{"compound": "Ni₅AsSe₂", "space_group": "I4/mmm", "method": "r²SCAN+rVV10", "mean Bader effective charge QB of Ni [e]": 0.16, "mean Bader effective charge QB of As [e]": -0.17, "mean Bader effective charge QB of Se [e]": -0.33}
{"compound": "Zr₂RuGa₈", "space_group": "P4/mmm", "method": "DFT (r2SCAN)", "mean Bader effective charge QB of Zr [e]": 1.33, "mean Bader effective charge QB of Ru [e]": -0.97, "mean Bader effective charge QB of Ga [e]": -0.21}
{"compound": "K₂Cu₂Cl₇", "space_group": "P-1", "method": "r²SCAN+rVV10", "mean Bader effective charge QB of K [e]": 0.87, "mean Bader effective charge QB of Cu [e]": 1.01, "mean Bader effective charge QB of Cl [e]": -0.54}
{"compound": "InSe₂", "space_group": "Cmcm", "method": "DFT (r2SCAN)", "mean Bader effective charge QB of In [e]": 1.23, "mean Bader effective charge QB of Se [e]": -0.61}
{"compound": "SrLuCuSe3", "space_group": "Cmcm", "method": "DFT (r2SCAN)", "mean Bader effective charge QB of Sr [e]": 1.53, "mean Bader effective charge QB of Lu [e]": 1.91, "mean Bader effective charge QB of Cu [e]": 0.29, "mean Bader effective charge QB of Se [e]": -1.24}
{"compound": "Tl₃Bi₃TiS₈", "space_group": "R-3m", "method": "r²SCAN+rVV10", "mean Bader effective charge QB of Tl [e]": 0.64, "mean Bader effective charge QB of Bi [e]": 1.37, "mean Bader effective charge QB of Ti [e]": 1.88, "mean Bader effective charge QB of S [e]": -0.99}
{"compound": "LaSc₅Ag₄", "space_group": "P4/mmm", "method": "DFT (r2SCAN)", "mean Bader effective charge QB of La [e]": -0.21, "mean Bader effective charge QB of Sc [e]": 1.36, "mean Bader effective charge QB of Ag [e]": -1.65}
{"compound": "Ca₃Mg₇Ag₂", "space_group": "R-3m", "method": "DFT (r2SCAN)", "mean Bader effective charge QB of Ca [e]": 1.29, "mean Bader effective charge QB of Mg [e]": 0.34, "mean Bader effective charge QB of Ag [e]": -3.14}
{"compound": "Nb₆Cr₅Fe", "space_group": "Immm", "method": "DFT (r2SCAN)", "mean Bader effective charge QB of Nb [e]": 0.44, "mean Bader effective charge QB of Cr [e]": -0.33, "mean Bader effective charge QB of Fe [e]": -0.97}
{"compound": "Cr₃CoIr₄", "space_group": "I4/mmm", "method": "DFT (r2SCAN)", "mean Bader effective charge QB of Cr [e]": 0.98, "mean Bader effective charge QB of Co [e]": 0.33, "mean Bader effective charge QB of Ir [e]": -0.82}
{"compound": "KBe₂AlF₈", "space_group": "R-3m", "method": "DFT (r2SCAN)", "mean Bader effective charge QB of K [e]": 0.94, "mean Bader effective charge QB of Be [e]": 1.79, "mean Bader effective charge QB of Al [e]": 2.66, "mean Bader effective charge QB of F [e]": -0.90}
{"compound": "Ba2Au3In2", "space_group": "C2/m", "method": "DFT (r2SCAN)", "mean Bader effective charge QB of Ba [e]": 1.32, "mean Bader effective charge QB of Au [e]": -1.12, "mean Bader effective charge QB of In [e]": 0.37}
{"compound": "V3MnIr6", "space_group": "P21/m", "method": "DFT (r2SCAN)", "mean Bader effective charge QB of V [e]": 1.29, "mean Bader effective charge QB of Mn [e]": 0.80, "mean Bader effective charge QB of Ir [e]": -0.78}
{"compound": "ZrNiAuAl", "space_group": "P6₃mc", "method": "DFT (r2SCAN)", "mean Bader effective charge QB of Zr [e]": 1.73, "mean Bader effective charge QB of Ni [e]": -1.26, "mean Bader effective charge QB of Au [e]": -2.05, "mean Bader effective charge QB of Al [e]": 1.58}
{"compound": "AgTiF₅", "space_group": "Immm", "method": "DFT (r2SCAN)", "mean Bader effective charge QB of Ag [e]": 0.88, "mean Bader effective charge QB of Ti [e]": 2.54, "mean Bader effective charge QB of F [e]": -0.68}
{"compound": "C₁₃H₉N₂O₃ReS", "space_group": "P-1", "method": "r²SCAN+rVV10", "mean Bader effective charge QB of N [e]": -1.33, "mean Bader effective charge QB of H [e]": 0.08, "mean Bader effective charge QB of Re [e]": 1.51, "mean Bader effective charge QB of C [e]": 0.35, "mean Bader effective charge QB of O [e]": -1.22, "mean Bader effective charge QB of S [e]": -0.48}
{"compound": "CsCaAsI₆", "space_group": "P312", "method": "r²SCAN+rVV10", "mean Bader effective charge QB of Cs [e]": 0.84, "mean Bader effective charge QB of Ca [e]": 1.51, "mean Bader effective charge QB of As [e]": 0.70, "mean Bader effective charge QB of I [e]": -0.51}
{"compound": "LaMnAuGe₂", "space_group": "I-4m2", "method": "DFT (r2SCAN)", "mean Bader effective charge QB of La [e]": 1.54, "mean Bader effective charge QB of Mn [e]": 0.65, "mean Bader effective charge QB of Au [e]": -0.94, "mean Bader effective charge QB of Ge [e]": -0.62}
{"compound": "C₁₀H₆N₂O₄", "space_group": "C2/c", "method": "r²SCAN+rVV10", "mean Bader effective charge QB of C [e]": 0.36, "mean Bader effective charge QB of H [e]": 0.12, "mean Bader effective charge QB of O [e]": -0.85, "mean Bader effective charge QB of N [e]": -0.47}
{"compound": "Li₅NbO₅", "space_group": "C2/m", "method": "DFT (r2SCAN)", "mean Bader effective charge QB of Li [e]": 0.89, "mean Bader effective charge QB of Nb [e]": 2.86, "mean Bader effective charge QB of O [e]": -1.47}
{"compound": "Ba2Ag3US6", "space_group": "C2/m", "method": "r²SCAN+rVV10", "mean Bader effective charge QB of Ag [e]": 0.38, "mean Bader effective charge QB of Ba [e]": 1.48, "mean Bader effective charge QB of U [e]": 2.14, "mean Bader effective charge QB of S [e]": -1.04}
{"compound": "K₂MgMo₂O₈·2H₂O", "space_group": "P-1", "method": "DFT (r2SCAN)", "mean Bader effective charge QB of K [e]": 0.88, "mean Bader effective charge QB of Mg [e]": 1.78, "mean Bader effective charge QB of Mo [e]": 2.69, "mean Bader effective charge QB of O [e]": -1.15, "mean Bader effective charge QB of H [e]": 0.64}
{"compound": "Ce₂GaNbN₅", "space_group": "Cmc2₁", "method": "DFT (r2SCAN)", "mean Bader effective charge QB of Ce [e]": 1.99, "mean Bader effective charge QB of Ga [e]": 1.60, "mean Bader effective charge QB of Nb [e]": 2.31, "mean Bader effective charge QB of N [e]": -1.58}
{"compound": "Sr₃Au₂Ga₄", "space_group": "C2/m", "method": "DFT (r2SCAN)", "mean Bader effective charge QB of Sr [e]": 1.41, "mean Bader effective charge QB of Au [e]": -1.25, "mean Bader effective charge QB of Ga [e]": -0.43}